Calculated properties

Task: estimate the AM05+U result for monoclinic Cu4MnMgSi2S8 in Pm (remark: another spin order may be lower).
Answer: magnetic moment 5.00 μB/formula unit

Task: estimate the BEEF-vdW result for FeAu7 in Fm-3m (remark: not the ground state).
Answer: magnetic moment 3.14 μB/formula unit

Task: estimate the HSEsol result for tetragonal AlMg2NaTe4 in I-4.
Answer: magnetic moment 0.00 μB/formula unit

Q: What does DFT (r2SCAN) give for La3Ni8Sn in R3m?
A: The magnetic moment is 0.67 μB/formula unit.

Task: estimate the DFT (r2SCAN) result for monoclinic TiSrGeO5 in C2/c.
Answer: magnetic moment 0.00 μB/formula unit

Task: estimate the DFT (r2SCAN) result for Cs2ZrGe3O9 in P63/m.
Answer: magnetic moment 0.00 μB/formula unit

Task: estimate the DFT (r2SCAN) result for Ta2VFe2CoSb3 in P3m1 (remark: the magnetic order is undecided).
Answer: magnetic moment 1.00 μB/formula unit

Task: estimate the DFT (r2SCAN) result for tetragonal In2Ti4C in I4_1/amd.
Answer: magnetic moment 1.43 μB/formula unit